First-principles data

| compound | space group | functional | result |
|---|---|---|---|
| rhombohedral BiAlO$_3$ | - | r2SCAN+rVV10 | cell volume V (hexagonal axes) 329.4 Å³; number of atoms in the cell 30; volume per atom 10.98 Å³ |
| Ba$_2$Sn$_3$Bi$_2$ | #12 | r2SCAN+rVV10 | cell volume V (14 atoms) 484.1 Å³ |
| Hg$_2$CdTe$_2$I$_2$ | #24 | r2SCAN+rVV10 | cell volume V 999.9 Å³; number of formula units Z 4 |
| Zr$_{13}$Re$_2$ | #87 | r²SCAN | cell volume V (Z = 2) 655.8 Å³; volume per atom 21.86 Å³ |